Calculated properties

With r²SCAN+U, we obtain for CdCs2F12Fe3 [C2/m] a hole mass (along a) of 13 m_e and a hole mass (along b) of 37 m_e.

Calculations on MgRuAs [P-62m] with r2SCAN meta-GGA yield a colour CIELAB (L*) of 74, a colour CIELAB (a*) of 3, a colour CIELAB (b*) of 5 and a colour CIELAB (C*) of 6.

Calculations on Fd-3m La2Zr2O7(110) with an I4/mmm VNi3(101) overlayer with r²SCAN+rVV10 yield a shortest distance across of 1.83 Å and an interface dipole of 1.18 eV.

Calculations on Sc2BiO [P4/nmm] with r2SCAN meta-GGA yield a resistivity times mean free path along worst axis of 223 ×10⁻¹⁶ Ω m².